When Er5NiPb3 in P63/mcm is calculated with r2SCAN meta-GGA, the imaginary part of the interband dielectric function at 3 eV is 12 and the imaginary part of the interband dielectric function at 5 eV is 9.1. When Sr2AgAu2 in Immm is calculated with r2SCAN meta-GGA, the imaginary part of the interband dielectric function at 0.5 eV is 43, the imaginary part of the interband dielectric function at 0.75 eV is 44, the imaginary part of the interband dielectric function at 1 eV is 23, the imaginary part of the interband dielectric function at 1.25 eV is 20, the imaginary part of the interband dielectric function at 1.5 eV is 18 and the imaginary part of the interband dielectric function at 2 eV is 8.6. When Y4ZrN5 in I4/m is calculated with r2SCAN meta-GGA, the imaginary part of the interband dielectric function at 3 eV is 5.1 and the imaginary part of the interband dielectric function at 5 eV is 4.2. We ran r2SCAN meta-GGA on Y6Rh2Sn in Immm and found that its imaginary part of the interband dielectric function at 0.5 eV is 55, its imaginary part of the interband dielectric function at 0.75 eV is 42, its imaginary part of the interband dielectric function at 1 eV is 33, its imaginary part of the interband dielectric function at 1.25 eV is 28, its imaginary part of the interband dielectric function at 1.5 eV is 23 and its imaginary part of the interband dielectric function at 2 eV is 19. When CeCuGa3 in I4mm is calculated with r2SCAN meta-GGA, the imaginary part of the interband dielectric function at 0.5 eV is 74, the imaginary part of the interband dielectric function at 0.75 eV is 52, the imaginary part of the interband dielectric function at 1 eV is 38, the imaginary part of the interband dielectric function at 1.25 eV is 27, the imaginary part of the interband dielectric function at 1.5 eV is 24 and the imaginary part of the interband dielectric function at 2 eV is 23. We ran r2SCAN meta-GGA on VMo2Al in P42/mmc and found that its imaginary part of the interband dielectric function at 3 eV is 23 and its imaginary part of the interband dielectric function at 5 eV is 11. When SrPd2Bi in R-3m is calculated with r2SCAN+rVV10, the imaginary part of the interband dielectric function at 0.5 eV is 19, the imaginary part of the interband dielectric function at 0.75 eV is 10, the imaginary part of the interband dielectric function at 1 eV is 21, the imaginary part of the interband dielectric function at 1.25 eV is 19, the imaginary part of the interband dielectric function at 1.5 eV is 16 and the imaginary part of the interband dielectric function at 2 eV is 11. When YInSn in P3m1 is calculated with r2SCAN meta-GGA, the imaginary part of the interband dielectric function at 0.5 eV is 75, the imaginary part of the interband dielectric function at 0.75 eV is 48, the imaginary part of the interband dielectric function at 1 eV is 29, the imaginary part of the interband dielectric function at 1.25 eV is 24, the imaginary part of the interband dielectric function at 1.5 eV is 22 and the imaginary part of the interband dielectric function at 2 eV is 19. When YAl2Si2 in P-3m1 is calculated with r2SCAN meta-GGA, the imaginary part of the interband dielectric function at 0.5 eV is 9.7, the imaginary part of the interband dielectric function at 0.75 eV is 12, the imaginary part of the interband dielectric function at 1 eV is 22, the imaginary part of the interband dielectric function at 1.25 eV is 17, the imaginary part of the interband dielectric function at 1.5 eV is 15 and the imaginary part of the interband dielectric function at 2 eV is 14. We ran r2SCAN meta-GGA on Cu4Zn5Si in C2/m and found that its imaginary part of the interband dielectric function at 3 eV is 12 and its imaginary part of the interband dielectric function at 5 eV is 5.7. When Mg2GaSn3 in P4/mmm is calculated with r2SCAN meta-GGA, the imaginary part of the interband dielectric function at 0.5 eV is 120, the imaginary part of the interband dielectric function at 0.75 eV is 70, the imaginary part of the interband dielectric function at 1 eV is 37, the imaginary part of the interband dielectric function at 1.25 eV is 27, the imaginary part of the interband dielectric function at 1.5 eV is 31 and the imaginary part of the interband dielectric function at 2 eV is 22. We ran r2SCAN meta-GGA on Sr2AuGa3 in P-6m2 and found that its imaginary part of the interband dielectric function at 0.5 eV is 38, its imaginary part of the interband dielectric function at 0.75 eV is 28, its imaginary part of the interband dielectric function at 1 eV is 18, its imaginary part of the interband dielectric function at 1.25 eV is 12, its imaginary part of the interband dielectric function at 1.5 eV is 12 and its imaginary part of the interband dielectric function at 2 eV is 22.